First-principles data

r2SCAN predicts that BaCu5GaP2 in P4/mmm has an elastic stiffness C11 of 180 GPa, an elastic stiffness C12 of 5.5 GPa, an elastic stiffness C13 of 68.3 GPa, an elastic stiffness C33 of 123 GPa, an elastic stiffness C44 of 45.5 GPa and an elastic stiffness C66 of 17.5 GPa.
r2SCAN predicts that AuCrSnS3 in Cmcm has an elastic stiffness C44 of 23.0 GPa, an elastic stiffness C55 of 31.5 GPa and an elastic stiffness C66 of 37.6 GPa.
r2SCAN gives Ba3NbO6 in P1 an elastic stiffness C44 of 40.5 GPa, an elastic stiffness C55 of 36.9 GPa, an elastic stiffness C66 of 36.5 GPa, an elastic stiffness C14 of 1.3 GPa, an elastic stiffness C15 of 2.2 GPa and an elastic stiffness C16 of 5.0 GPa.
r2SCAN gives Y2C in P6_3/mmc (remark: elastically unstable) an elastic stiffness C11 of 160 GPa, an elastic stiffness C12 of 43.5 GPa, an elastic stiffness C13 of 3.0 GPa, an elastic stiffness C33 of 118 GPa and an elastic stiffness C44 of -4.9 GPa.
r2SCAN+rVV10 gives Bi2MgS4 in R-3m an elastic stiffness C11 of 102 GPa, an elastic stiffness C12 of 34.2 GPa, an elastic stiffness C13 of 20.0 GPa, an elastic stiffness C33 of 43.5 GPa, an elastic stiffness C44 of 17.6 GPa and an elastic stiffness C14 of 5.5 GPa.
r2SCAN predicts that CaPtGe2 in Cmcm has an elastic stiffness C44 of 47.4 GPa, an elastic stiffness C55 of 46.1 GPa and an elastic stiffness C66 of 14.0 GPa.
r2SCAN predicts that TaPd2Au2 in C2/m has an elastic stiffness C11 of 307 GPa, an elastic stiffness C12 of 187 GPa, an elastic stiffness C13 of 135 GPa, an elastic stiffness C22 of 277 GPa, an elastic stiffness C23 of 176 GPa and an elastic stiffness C33 of 279 GPa.
r2SCAN gives Ta3Nb4Rh in P4/mmm an elastic stiffness C11 of 267 GPa, an elastic stiffness C12 of 184 GPa, an elastic stiffness C13 of 157 GPa, an elastic stiffness C33 of 276 GPa, an elastic stiffness C44 of 46.8 GPa and an elastic stiffness C66 of 51.6 GPa.
r2SCAN+rVV10 predicts that La3Al2I2 in C2/m has an elastic stiffness C44 of 24.3 GPa, an elastic stiffness C55 of 17.5 GPa, an elastic stiffness C66 of 22.7 GPa, an elastic stiffness C15 of -6.8 GPa, an elastic stiffness C25 of 2.8 GPa and an elastic stiffness C35 of 6.4 GPa.
r2SCAN gives Y2PtGe2 in C2/m an elastic stiffness C44 of 62.1 GPa, an elastic stiffness C55 of 46.6 GPa, an elastic stiffness C66 of 58.8 GPa, an elastic stiffness C15 of -0.2 GPa, an elastic stiffness C25 of 11.6 GPa and an elastic stiffness C35 of 17.7 GPa.
r2SCAN predicts that Mg8RuSn2 in Immm has an elastic stiffness C55 of 16.3 GPa and an elastic stiffness C66 of 50.3 GPa.
r2SCAN gives TiNiRhGe in I-4m2 an elastic stiffness C11 of 249 GPa, an elastic stiffness C12 of 168 GPa, an elastic stiffness C13 of 177 GPa, an elastic stiffness C33 of 259 GPa, an elastic stiffness C44 of 76.2 GPa and an elastic stiffness C66 of 88.4 GPa.
r2SCAN predicts that Fe3Rh3Pt2 in Pmmm has an elastic stiffness C44 of 128 GPa, an elastic stiffness C55 of 139 GPa and an elastic stiffness C66 of 151 GPa.
r2SCAN predicts that Cu2Ge(PO4)2(OH)2·4H2O in P21/c has an elastic stiffness C46 of 8.9 GPa.
r2SCAN+rVV10 predicts that K2LiInAs2 in Cmce has an elastic stiffness C11 of 63.0 GPa, an elastic stiffness C12 of 16.7 GPa, an elastic stiffness C13 of 12.0 GPa, an elastic stiffness C22 of 47.7 GPa, an elastic stiffness C23 of 17.2 GPa and an elastic stiffness C33 of 61.8 GPa.
r2SCAN+rVV10 predicts that As2OS2 in P-1 has an elastic stiffness C44 of 30.1 GPa, an elastic stiffness C55 of 10.3 GPa, an elastic stiffness C66 of 13.6 GPa, an elastic stiffness C14 of -3.8 GPa, an elastic stiffness C15 of 1.5 GPa and an elastic stiffness C16 of 1.5 GPa.
r2SCAN gives CaLa2Ni6 in P6/mmm an elastic stiffness C11 of 155 GPa, an elastic stiffness C12 of 86.6 GPa, an elastic stiffness C13 of 57.0 GPa, an elastic stiffness C33 of 113 GPa and an elastic stiffness C44 of 28.7 GPa.
r2SCAN predicts that BaZn2GeSi in I4mm has an elastic stiffness C11 of 116 GPa, an elastic stiffness C12 of 34.1 GPa, an elastic stiffness C13 of 41.7 GPa, an elastic stiffness C33 of 107 GPa, an elastic stiffness C44 of 55.2 GPa and an elastic stiffness C66 of 47.1 GPa.
r2SCAN predicts that Y2Ru3Pd in R-3m has an elastic stiffness C11 of 257 GPa, an elastic stiffness C12 of 169 GPa, an elastic stiffness C13 of 102 GPa, an elastic stiffness C33 of 243 GPa, an elastic stiffness C44 of 62.8 GPa and an elastic stiffness C14 of 14.2 GPa.
r2SCAN gives YSnGe in Cmcm an elastic stiffness C44 of 42.1 GPa, an elastic stiffness C55 of 73.7 GPa and an elastic stiffness C66 of 49.5 GPa.
r2SCAN+U predicts that Ag6CoF12 in P-1 has an elastic stiffness C44 of 15.4 GPa, an elastic stiffness C55 of 15.6 GPa, an elastic stiffness C66 of 13.8 GPa, an elastic stiffness C14 of 6.0 GPa, an elastic stiffness C15 of 8.0 GPa and an elastic stiffness C16 of 2.0 GPa.
r2SCAN gives ErRhGe in Pnma an elastic stiffness C11 of 211 GPa, an elastic stiffness C12 of 73.8 GPa, an elastic stiffness C13 of 93.9 GPa, an elastic stiffness C22 of 223 GPa, an elastic stiffness C23 of 124 GPa and an elastic stiffness C33 of 195 GPa.
r2SCAN+rVV10 and r2SCAN gives Sr4BiAsO in I4mm an elastic stiffness C11 of 93.0 GPa, an elastic stiffness C12 of 25.4 GPa, an elastic stiffness C13 of 23.2 GPa, an elastic stiffness C33 of 75.5 GPa, an elastic stiffness C44 of 27.6 GPa and an elastic stiffness C66 of 34.6 GPa.
r2SCAN gives CuSe3O9 in Cc an elastic stiffness C11 of 46.8 GPa, an elastic stiffness C12 of 2.0 GPa, an elastic stiffness C13 of 0.8 GPa, an elastic stiffness C22 of 38.1 GPa, an elastic stiffness C23 of 15.0 GPa and an elastic stiffness C33 of 23.0 GPa.